Calculated properties

Na2SiMoN4 [I-4, No. 82], with the lattice vectors of Na2GeMoN4; PBEsol+DMFT; largest lasting moment of a d shell in the paramagnet: 0.052 μB; largest instantaneous moment of a d shell: 1.653 μB
InGaZnO4 [P2/m, No. 10], Mg(Zn)–V(In) complex, ordered arrangement of the alloy atoms; PBE0 (remark: Mg_Zn–v_In(-2) can rearrange into a lower defect; Mg_Zn–v_In can rearrange into a lower defect); binding energy (positive if they attract) (Mg_Zn(0) + v_In(-2) → Mg_Zn–v_In(-2)): 0.03 eV
WVS2Se2 [P-6m2, No. 187]; rVV10; elastic constant C13: 12.15 GPa; elastic constant C33: 53.63 GPa; elastic constant C44: 11.18 GPa; largest spin moment on one atom: 0.902 μB; Poisson's ratio (Hill average): 0.258
ZnMnSi2O6 [C2/c]; r²SCAN+U; electron effective mass: 0.47 electron masses
Ho5Ir2 [C2/c, No. 15]; r2SCAN; plasma frequency: 1.98 eV; rms Fermi velocity: 2.12 ×10⁵ m/s; resistivity times mean free path: 29.3 ×10⁻¹⁶ Ω m²; lowest plasma frequency: 1.71 eV; highest plasma frequency: 2.20 eV; resistivity times mean free path along best axis: 24.5 ×10⁻¹⁶ Ω m²
WNi4 [I4/m]; r2SCAN; density: 12.24 g/cm³; mean distance to the nearest neighbour: 2.509 Å; lattice constant a: 5.684 Å; lattice constant c: 3.514 Å; mean distance from the W site to its 12 nearest neighbours: 2.526 Å; vs experimental value: a = 5.73, c = 3.533 Å (β, D1a MoNi4-type)
Y2Ni4IrAs3 [P-4m2, No. 115]; r2SCAN; plasma frequency: 3.33 eV; rms Fermi velocity: 2.92 ×10⁵ m/s; resistivity times mean free path: 14.5 ×10⁻¹⁶ Ω m²; lowest plasma frequency: 1.31 eV; highest plasma frequency: 3.97 eV; resistivity times mean free path along best axis: 10.6 ×10⁻¹⁶ Ω m²
Nb2CrRuN2 [P4mm], (110) surface, 8.5 Å film; BEEF-vdW (remark: doubtful: it includes the strain energy of another functional's geometry); surface energy: 1.9 J/m²
Cs2US4 [I4/mmm, No. 139], Ta(U) defect, on 1 of 5 sublattice sites; HSE06 (remark: doubtful: the k-mesh, or the interpolation on it, may be too coarse); calculated widest gap near the Fermi level: 1.106 eV
CaCu2SnS4 [I-42m, No. 121]; r2SCAN (remark: signs depend on the cell's orientation); electrons' part of the Pockels coefficient (r41): 2.12 pm/V; electrons' part of the Pockels coefficient (r63): 2.23 pm/V
GaN(10-10) (P6_3mc) covered by Te2O5(001) (P2_1); r²SCAN+rVV10; work of separation: 1.35 J/m²; shortest distance across: 1.87 Å; interface dipole: 0.969 eV
Ce2YbPdPt2Sn3 [Amm2, No. 38]; r2SCAN; electrons per atom (filled shells, Ce 5d): 2.2; band centre from the Fermi level (filled shells, Ce 5d): -2.76 eV; electrons per atom (filled shells, Ce 4f): 1.2; band centre from the Fermi level (filled shells, Ce 4f): -0.28 eV; electrons per atom (filled shells, Yb 5d): 1.9; band centre from the Fermi level (filled shells, Yb 5d): -3.46 eV
TaWRu4Ag2 [C2/m, No. 12]; r2SCAN; density: 13.71 g/cm³; mean distance to the nearest neighbour: 2.716 Å; lattice constant a: 9.694 Å; lattice constant b: 5.456 Å; lattice constant c: 5.432 Å; β of the conventional cell: 123.9 °
MoTe2 [R32, No. 155]; r²SCAN+D4; barrier to sliding: 0.14 meV/Å²; barrier to sliding, at the harder gap if there are two: 0.14 meV/Å²
Sr2Sc2O5 [P4/mmm, No. 123], -2.25% isotropic strain within the (100) plane; LDA; energy relative to the unstrained cell: 5.723 meV/atom; mean in-plane stress, positive in tension: -3.256 GPa
VCoGe [Pnma], (100) surface, 14.9 Å film; HSE12s; calculated band gap: 0.0 eV
TbPO4(100) (I4_1/amd) covered by Ho(0001) (P6_3/mmc); r²SCAN+rVV10 (remark: this method failed a lab check: work of separation); work of separation: 1.38 J/m²
Ti4TaV3Mn2 [Amm2], +2% uniaxial strain along [100]; LDA; density of states within about 0.2 eV of the Fermi level: 1.459 states/eV per atom
Y5Ga2Sn [I4/mcm, No. 140]; r2SCAN; Curie Weiss temperature: 24 K
CuAl3N2S2 [P-4m2, No. 115]; PBEsol (remark: doubtful); mean electronic relative permittivity: 6.700; long-wavelength refractive index (mean over directions): 2.588
SrScAg2Ga2 [P-3m1], +1.5% uniaxial strain along [0001]; SevenNet-0 (machine-learned potential); volume: 23 Å³ per atom
zinc-blende ZnSe [F-43m], Hf on Zn's site; DD-RSH-CAM; transition level above valence band (+2/+1): 2.05 eV; transition level below conduction band (+2/+1): 1.00 eV
FeTiO4 [I-4m2, No. 119]; r²SCAN+U; log moment slope with log volume: 0.31; hydrostatic bulk modulus: 161 GPa
TiBiSe2 [P-6m2, No. 187]; PET-OMat-S (machine-learned potential); shear modulus (Hill average): 23.27 GPa; Young's modulus (Hill average): 61.85 GPa; elastic constant C11: 89.60 GPa; elastic constant C12: 45.30 GPa; elastic constant C13: 25.98 GPa; elastic constant C33: 183.0 GPa
CaB12H12 [C2/c, No. 15]; r2SCAN; electron mass (at 3° from c): 0.55 m_e; electron mass (along b): 0.85 m_e; electron mass (at 3° from the normal to the bc plane): 0.86 m_e
MgTi5Zn6 [Immm, No. 71]; r2SCAN; shear modulus: 55.9 GPa; Young's modulus: 142 GPa; Poisson ratio: 0.27; density: 5.82 g/cm³; hydrostatic bulk modulus: 104 GPa; universal anisotropy index: 2.1
MnCo3Ga2 [Cmmm, No. 65]; r²SCAN+DMFT at 600 K with a fixed double counting; magnetic ions' share of the states at the poorer edge of the gap by DMFT, taken as 0 if there is no gap or a wide band sets it: 0.00 %
MoW [Amm2]; HSE06 (remark: doubtful); density of states within about 0.2 eV of the Fermi level: 0.415 states/eV per atom
LaCo12B6 [R-3m, No. 166], H(i)× defect, 38-atom simulation cell; MGGAC; density of states within about 0.4 eV of the Fermi level: 0.567 states/eV per atom; spin polarisation near the Fermi level: -27.39 %; net spin moment of the cell: 19.71 μB; largest spin moment on one atom: 1.489 μB
TaPt [Pmma], +2% uniaxial strain along [001]; HSE06; calculated band gap: 0.0 eV; vs experimental value: unstrained TaPt (phase not stated): band gap 0 eV (a metal, no gap)
GaSe(0001) (P-6m2)/CdF2(111) (Fm-3m) interface; r²SCAN+rVV10 with HSE06 band edges; valence offset (film less substrate): 3.32 eV; conduction offset (film less substrate): -0.13 eV
CuAgZnBr4 [P1, No. 1], ordered P1 structure with 50% unlike-atom pairs; OFR2 (remark: doubtful: it includes the strain energy of another functional's geometry); energy relative to the P222 order: 13.69 meV/atom